DFT results

corundum-type lutetium sulfide, for T = 600 K by DFT-r2SCAN -> κ$_{L}$ along a 2.8 W/(m·K), b-axis lattice thermal conductivity 2.8 W/(m·K), lattice thermal conductivity along the c axis 3.6 W/(m·K)
Hf$_{2}$Zr$_{2}$O (P4/mmm, No. 123) by DFT (LDA) -> magnetic moment per atom 0.00 μB per atom